Computed values

crystal, space group, functional, remark, result
SrAcGaO₄, "I4mm, tetragonal", SevenNet-0+D3(BJ) (machine-learned potential), -, "single-crystal elastic constant C44 62.73 GPa; isotropic Poisson ratio (VRH) 0.307; speed of sound (longitudinal, polycrystalline) 5.447 km/s; S-wave velocity of the polycrystalline material 2.873 km/s; ΘD (elastic) 399.2 K"
LiBaBi, P4/nmm, PBEsol, -, "single-crystal elastic constant C44 15.65 GPa; isotropic Poisson ratio (VRH) 0.236; speed of sound (longitudinal, polycrystalline) 2.980 km/s; S-wave velocity of the polycrystalline material 1.751 km/s; ΘD (elastic) 183.0 K"
Au₂Cu₃, "I4/mmm, tetragonal", HSE06, doubtful: the cell is unstable against strain in DFT, single-crystal elastic constant C44 70.92 GPa; isotropic Poisson ratio (VRH) 0.413
Sc₃ZrSn₂, "P4̄m2, tetragonal", PET-OMAD-S (machine-learned potential), -, "single-crystal elastic constant C44 35.17 GPa; isotropic Poisson ratio (VRH) 0.272; speed of sound (longitudinal, polycrystalline) 4.713 km/s; S-wave velocity of the polycrystalline material 2.638 km/s; ΘD (elastic) 308.0 K"
AgAl3As2Te2, P-4m2, PET-OMAD-S (machine-learned potential), -, "single-crystal elastic constant C44 26.43 GPa; isotropic Poisson ratio (VRH) 0.323; speed of sound (longitudinal, polycrystalline) 4.308 km/s; S-wave velocity of the polycrystalline material 2.205 km/s; ΘD (elastic) 247.4 K"